Crystal & Symmetry & Method & Remark & Result \\
\hline
orthorhombic Sr$_2$Au$_3$Ag & #69 & r²SCAN & - & unit cell volume 1229 Å³; number of formula units Z 8; volume per atom 25.60 Å³ \\
rhombohedral YInSe$_2$ & #160 & SevenNet-l3i5 (machine-learned potential) & - & volume of the conventional unit cell (hexagonal axes, 12 atoms) 357.7 Å³ \\
monoclinic In$_6$NP$_3$As$_2$ & #8 & PBEsol & - & cell volume V (24 atoms) 584.3 Å³ \\
Ba4Sr3MgSi4 & Pm & PET-OMat-S (machine-learned potential) & - & unit cell volume (Z = 1) 410.8 Å³ \\
monoclinic SnPS$_3$ & #12 & rev-vdW-DF2 & - & conventional cell volume 502.8 Å³; number of atoms in the cell 20 \\
NaReF6 & Fm-3m & PBEsol & - & volume of the conventional unit cell 585.0 Å³; number of formula units Z 4 \\
tetragonal sodium bismuth sulfide & #141 & vdW-DF-cx & - & volume of the conventional unit cell (Z = 4) 379.0 Å³ \\
tetragonal GeSb$_2$S$_4$ & #119 & MACE-MPA-0 (machine-learned potential) & - & unit cell volume (14 atoms) 328.1 Å³ \\
trigonal Ti$_2$NbIr$_9$ & #164 & r²SCAN & - & volume of the unit cell (12 atoms) 174.3 Å³ \\
monoclinic palladium(II) sulfate & #15 & r²SCAN & - & volume of the conventional unit cell 340.8 Å³; number of formula units Z 4 \\
cubic MgZrPd$_2$ & #225 & PET-MAD-S 1.6 (machine-learned potential) & - & unit cell volume (Z = 4) 277.2 Å³; volume per atom 17.33 Å³ \\
tetragonal Ca$_2$LaGeN & #123 & r²SCAN & - & volume of the conventional unit cell 115.6 Å³; number of formula units Z 1 \\
hexagonal BaIn$_2$Sb$_2$ & #194 & r²SCAN & - & volume of the conventional unit cell (Z = 2) 359.8 Å³ \\
monoclinic Ta$_2$Mo$_2$S$_3$Se$_5$ & #8 & rev-vdW-DF2 & - & unit-cell volume (24 atoms) 487.4 Å³; volume per atom 20.31 Å³ \\
tetragonal B$_4$NPAs$_2$ & #115 & PET-OMAD-S (machine-learned potential) & - & unit cell volume (Z = 1) 88.18 Å³ \\
tetragonal Ag$_2$CuNTe$_4$ & #82 & PBEsol & - & volume of the unit cell 391.2 Å³; number of formula units Z 2; volume per atom 24.45 Å³ \\
Hg2MgO3 & Cmc21 & PBEsol & - & unit cell volume (24 atoms) 370.1 Å³ \\
tetragonal MoCu$_4$ & #87 & EAM (force field) & - & volume of the unit cell 126.9 Å³; number of formula units Z 2 \\
tetragonal LiZr$_2$Mo & #123 & TM & doubtful: it relaxed to a cell whose proportions differ from the given one's by over 8% & unit cell volume 76.13 Å³; number of formula units Z 1 \\
CaMg3Pt2Ga2 & P3m1 & PBEsol & - & cell volume V 153.7 Å³; number of atoms in the cell 8 \\
orthorhombic Pb$_2$MgHgS$_4$ & #25 & LDA & - & unit-cell volume 174.5 Å³; number of formula units Z 1 \\
monoclinic Ta$_2$VC$_3$ & #15 & r²SCAN & - & conventional cell volume (24 atoms) 253.0 Å³ \\
tetragonal FeWO$_4$Cl & #129 & r²SCAN+rVV10 & - & volume of the conventional unit cell (14 atoms) 228.5 Å³; volume per atom 16.32 Å³ \\
In3AlSb2Te6 & C2/m & LDA & - & unit-cell volume (24 atoms) 699.0 Å³; volume per atom 29.12 Å³ \\
cubic MgTiCoRh & #216 & r²SCAN & - & volume of the unit cell 221.8 Å³; number of formula units Z 4; volume per atom 13.86 Å³ \\
tetragonal palladium(II) sulfide & #131 & r²SCAN+rVV10 & - & volume of the unit cell 74.40 Å³; number of formula units Z 2; volume per atom 18.60 Å³ \\
triclinic Cs$_{16}$W$_7$O$_{29}$ & #1 & r²SCAN & - & cell volume V (52 atoms) 1312 Å³; volume per atom 25.23 Å³ \\
Ba23Sr6BeO30 & P1 & PBE0 & - & cell volume V 1210 Å³; number of atoms in the cell 60; volume per atom 20.17 Å³ \\
tetragonal KAgC$_2$ & #123 & r²SCAN & - & unit cell volume (Z = 1) 95.76 Å³; volume per atom 23.94 Å³ \\
CsKF2 & P4/mmm & r²SCAN & - & cell volume V 94.82 Å³; number of atoms in the cell 4; volume per atom 23.71 Å³ \\
rhombohedral PbY$_4$Ni$_3$O$_{14}$ & #166 & r²SCAN+U & - & unit cell volume (hexagonal axes) 756.4 Å³; number of atoms in the cell 66 \\
LaCo2GeP & I4mm & PBEsol & - & unit cell volume 157.2 Å³; number of formula units Z 2; volume per atom 15.72 Å³ \\